[r2SCAN+D4] Bi₂O₂S (Pnma, no. 62): conventional cell volume = 354.0 Å³, number of atoms in the cell = 20
[r2SCAN+U] FeMn₃O₈ (Cmmm, no. 65): volume of the conventional unit cell = 226.6 Å³, number of formula units Z = 2
[PBEsol] Ge2PN3 (P21) (remark: doubtful): conventional cell volume = 136.5 Å³, number of atoms in the cell = 12
[r2SCAN+rVV10] GaCuY (C2/m, no. 12): unit cell volume (12 atoms) = 223.3 Å³, volume per atom = 18.61 Å³
[rev-vdW-DF2] 3R-TaS₂ (R3m, no. 160): conventional cell volume (hexagonal axes, 9 atoms) = 173.7 Å³
[MACE-MPA-0 (machine-learned potential)] AuZn4 (I4/mmm): cell volume (10 atoms) = 157.2 Å³
[HSE06] CuSnSb (F-43m): unit cell volume = 278.4 Å³, number of atoms in the cell = 12
[MACE-MPA-0 (machine-learned potential)] ZnRuAs (P4/nmm): unit cell volume = 99.16 Å³, number of formula units Z = 2